DFT results

Within r²SCAN+rVV10, C10H6Br2 (space group Pnma) is found to have an energy above hull of 245 meV/atom, a cohesive energy of 5.11 eV/atom and a density of 2.15 g/cm³. Within r²SCAN, NiPSm (space group P6$_{3}$/mmc, hexagonal) is found to have a reflectance (450 nm) of 29 %, a reflectance (550 nm) of 33 %, a reflectance (633 nm) of 46 % and a reflectance (650 nm) of 49 %. Within r²SCAN, LiMnSb (space group P4/nmm, tetragonal) (at T = 300 K) is found to have a frequency below which heat is carried in 100 nm grains (50%) of 60 cm-1 and a frequency below which heat is carried in 100 nm grains (90%) of 154 cm-1. CaGaPdSn (space group R3m, rhombohedral) was studied in r²SCAN, where its nearest neighbours (Pd–Ga) equals 2.56 Å, its nearest neighbours (Pd–Sn) equals 2.77 Å and its nearest neighbours (Ca–Ga) equals 3.12 Å. Within r²SCAN, Ag2Zn3Ga8 (space group Cmmm) is found to have a colour CIELAB (L*) of 92, a colour CIELAB (a*) of 1, a colour CIELAB (b*) of 1 and a colour CIELAB (C*) of 2. Ba$_{2}$Cu$_{2}$LaO$_{8}$Ta (space group P4/mmm, tetragonal) was studied in r²SCAN, where its hole mass (in the ab plane) equals 0.44 m_e. AgF$_{11}$Te$_{2}$ (space group Ima2, orthorhombic) was studied in r²SCAN, where its electron density of states mass equals 9.0 m_e, its effective density of conduction states at 300 K equals 6.7e+20 per cm³, its distance to the next conduction band equals 0.12 eV, its hole mass equals 3.5 m_e, its hole density of states mass equals 3.6 m_e and its effective density of valence states at 300 K equals 1.7e+20 per cm³. Fe2AgGe (space group P-1) was studied in r²SCAN (remark: the magnetic order is undecided), where its net magnetic moment equals 1.25 μB per atom. Within r²SCAN and HSE06, BaCoOS (space group Cmcm, orthorhombic) is found to have a highest polar longitudinal frequency of 644 cm-1. CoO$_{6}$PoZn$_{2}$ (space group C2/c, monoclinic) was studied in r²SCAN+U, where its magnetisation equals 0.29 T. S$_{2}$SeY$_{2}$ (space group Immm, orthorhombic) was studied in r²SCAN+rVV10, where its bulk modulus equals 56 GPa. Se$_{3}$Y$_{2}$ (space group C2/m, monoclinic) (-1.5% equibiaxial strain in (001)) was studied in r²SCAN, where its energy relative to the unstrained cell equals 3.933 meV/atom and its mean in-plane stress, positive in tension equals -1.485 GPa. Within r²SCAN, La2CuAlS5 (space group Cmc21) is found to have a shear modulus of 37.5 GPa, a Young's modulus of 96.0 GPa, a Poisson ratio of 0.28, a density of 4.60 g/cm³, a hydrostatic bulk modulus of 69.6 GPa and a universal anisotropy index of 0.45. P4/nmm ZrS(001) on F-43m ZnS(100) was studied in r²SCAN+rVV10, where its shortest distance across equals 2.49 Å and its interface dipole equals -0.742 eV. Within r²SCAN, Al$_{2}$Ni$_{9}$Ru (space group P4/mmm, tetragonal) is found to have a width of hyperbolic range of 0.00 eV and a mean interband ε2 from 800 to 2500 nm of 50. HfMoN$_{2}$ (space group Pnma, orthorhombic) was studied in r²SCAN, where its electrons per atom (filled shells, Hf 5d) equals 2.2, its band centre from the Fermi level (filled shells, Hf 5d) equals -5.22 eV, its electrons per atom (filled shells, Mo 4d) equals 4.6, its band centre from the Fermi level (filled shells, Mo 4d) equals -4.12 eV, its electrons per atom (filled shells, N 2p) equals 4.1 and its band centre from the Fermi level (filled shells, N 2p) equals -5.77 eV. Within r²SCAN, SnSr$_{2}$ (space group Fm$\bar{3}$m, cubic) is found to have a lattice constant a of 8.011 Å, a density of 3.798 g/cm³, a mean distance to the nearest neighbour of 3.469 Å, a shortest distance from Sr to its first shell of neighbours of 3.469 Å and a longest distance from Sr to its first shell of neighbours of 3.469 Å. As measured, SnSr2 (NiSiTi type, Pnma) has a density of 4.29 g/cm³ (X-ray diffraction). Interstitial S in ZnP2S6 (space group C2/c) was studied in r²SCAN with HSE06 band edges (remark: further charges may be stable), where its transition level above valence band (0/-1) equals 2.27 eV, its transition level below conduction band (0/-1) equals 0.78 eV, its transition level above valence band (-1/-2) equals 2.92 eV and its transition level below conduction band (-1/-2) equals 0.13 eV. awaruite (FeNi$_{3}$) (under uniaxial strain of -3% in the [110] direction) was studied in r²SCAN, where its density of states within about 0.2 eV of the Fermi level equals 0.585 states/eV per atom, its mean Fermi velocity equals 3.867 10⁵ m/s, its spin polarisation near the Fermi level equals -55.29 %, its largest spin moment on one atom equals 3.192 μB, its energy relative to the unstrained cell equals 10.22 meV/atom and its uniaxial stress, positive in tension equals -10.39 GPa. When unstrained FeNi3 (Cu3Au type (L1_2), Pm-3m) is measured, the ordered moment is 2.97 μB (for Fe, 298 K, neutron diffraction and magnetization). CdMg$_{30}$O$_{32}$Zn (space group P4/mmm, tetragonal) was studied in r²SCAN, where its distance to the next valence band equals 0.42 eV. A Ce dopant on a Li site in LiO$_{8}$Ta$_{3}$ (space group C2/c, monoclinic) was studied in HSE (remark: further charges may be stable), where its transition level above valence band (+3/+2) equals 2.36 eV and its transition level below conduction band (+3/+2) equals 2.62 eV. amorphous Zn67Ge25Ga8 oxide was studied in r²SCAN+rVV10 (remark: a learned potential made the glass; this method failed its lab check; its conductivities tend to be low), where its Allen-Feldman thermal conductivity (600 K) equals 0.779 W/(m K). Fe$_{2}$Rh (space group I4/mmm, tetragonal) was studied in r²SCAN, where its interband ε2 (3 eV) equals 19 and its interband ε2 (5 eV) equals 6.9. Within r²SCAN+U, MnO$_{3}$Pt (space group R$\bar{3}$, rhombohedral) is found to have a density of 8.64 g/cm³ and an energy above competing phases of 105 meV/atom.